Computed values

Task: estimate the hybrid DFT (HSE06) result for the (103) surface of BaVSi2O7 [I4/m] (ending in O over O, O and BaSiO, from the bulk band edges).
Answer: surface ionization energy 7.45 eV

Q: What does DFT-PBEsol give for Ga₂BaB₂O₇ [Cmcm, No. 63] ((001) plane strained biaxially by -4.5%, remaining dimensions unchanged)?
A: The energy relative to the unstrained cell is 45.11 meV/atom and the mean in-plane stress, positive in tension is -13.93 GPa.

Q: What does r2SCAN+U give for PaCo₂Rb₂O₆ [Cm, No. 8]?
A: The effective density of valence states at 300 K is 2.3e+20 per cm³, the distance to the next valence band of its spin is 0.20 eV and the distance to the valence top of the other spin is 0.39 eV.

Q: What does DFT (r2SCAN) give for a (001)-oriented surface of Hf₈C₂N₃ [C2/m, No. 12]?
A: The surface energy is 2.33 J/m².

Task: estimate the r2SCAN + spin-orbit coupling result for p-type conduction in TiSr₃O₅ [I4/mcm, No. 140].
Answer: Seebeck coefficient at 900 K (doping 1e+18 per cm³) 844 μV/K, Seebeck coefficient at 900 K (doping 1e+19 per cm³) 646 μV/K, Seebeck coefficient at 900 K (doping 1e+20 per cm³) 448 μV/K and Seebeck coefficient at 900 K (doping 1e+21 per cm³) 248 μV/K

Q: What does DFT (r2SCAN) give for MoV₃Ta₂ [R-3m, No. 166]?
A: The nearest neighbours (V–Mo) is 2.53 Å and the nearest neighbours (Ta–V) is 2.97 Å.

Task: estimate the DFT (r2SCAN) result for ScCuAu2 [Pmmn].
Answer: elastic constant (C11) 204 GPa, elastic constant (C12) 96.9 GPa, elastic constant (C13) 97.7 GPa, elastic constant (C22) 150 GPa, elastic constant (C23) 119 GPa and elastic constant (C33) 203 GPa

Task: estimate the r2SCAN + spin-orbit coupling result for RhNi₈Co₄ [C2/m, No. 12].
Answer: magnetic anisotropy energy 0.023 meV per magnetic atom, magnetic hardness parameter 0.53, bound on the energy product 277 kJ/m³ and spin magnetisation 1.18 T

Q: What does DFT (r2SCAN) give for AuAgCuMg₃Y₃ [P-6, No. 174]?
A: The resistivity times mean free path along worst axis is 23.5 ×10⁻¹⁶ Ω m².

Q: What does DFT (r2SCAN) give for Ta2Nb3W2 [C2/m]?
A: The bulk modulus is 216 GPa.

Task: estimate the DFT (r2SCAN) result for L12 LaPd3 [Pm-3m].
Answer: rms displacement along one axis at 0 K (La) 0.035 Å and rms displacement along one axis at 0 K (Pd) 0.041 Å

Q: What does MACE-MPA-0 (machine-learned potential) give for Al₂PtNi₂Ca [Cmmm, No. 65]?
A: The bulk modulus is 102 GPa.

Q: What does SCAN give for InPtRh₂ [I4/mmm, No. 139] (remark: doubtful: it includes the strain energy of another functional's geometry)?
A: The formation energy is -0.23 eV per atom.

Q: What does DFT (r2SCAN) give for Cu₂Rh₃ [R-3m, No. 166]?
A: The density is 11.10 g/cm³, the mean distance to the nearest neighbour is 2.583 Å, the lattice constant a is 2.664 Å and the mean distance from the Cu site to its 12 nearest neighbours is 2.613 Å.

Task: estimate the DFT-PBEsol result for AuZn5 [P-62m] (at 2.5 GPa).
Answer: lowest optical phonon at the zone centre (negative if imaginary) 92.55 cm⁻¹

Task: estimate the MACE-MPA-0 (machine-learned potential) result for a neutral Zr vacancy (site 3 of 4) in Hf4Zr4CN7 [Cm] (48-atom cell, from the pure elements).
Answer: formation energy 2.58 eV